Computed values

Crystal	Space group	Functional	Result
CsRb2TaTe4	I-42m	r²SCAN	hole effective mass (harmonic mean over directions) 0.899 m₀
Mo3WS8	Imm2	r²SCAN+D3(BJ)-ATM	hole effective mass (harmonic mean over directions) 0.714 m₀
rhombohedral Mg2LaTaO6	R3	PBEsol	hole effective mass (harmonic mean over directions) 1.612 m₀; arithmetic mean of the Voigt and Reuss shear moduli 63.57 GPa; E_Hill 163.3 GPa; elastic constant C11 244.0 GPa; elastic constant C12 104.6 GPa
monoclinic In4SeS3	Cm	r²SCAN+D3(BJ)	hole effective mass (harmonic mean over directions) 0.311 m₀
hexagonal AuCuGa2O4	P-6m2	r²SCAN	hole effective mass (harmonic mean over directions) 0.470 m₀
orthorhombic Ga2BP3	Cmc2_1	PBEsol	hole effective mass (harmonic mean over directions) 0.295 m₀; arithmetic mean of the Voigt and Reuss shear moduli 72.79 GPa; E_Hill 177.8 GPa; frequency of the highest optical mode at Γ in the computed cell 702.8 cm^-1; formation energy referenced to the P63mc phases of GaP and BP 78.63 meV per atom; Poisson's ratio (Hill) 0.222
monoclinic C6H12N2S4Sn	C2/c	r²SCAN+rVV10	hole effective mass (harmonic mean over directions) 2.031 m₀
tetragonal Zr2GeSiO8	I-4	MS2	hole effective mass (harmonic mean over directions) 1.533 m₀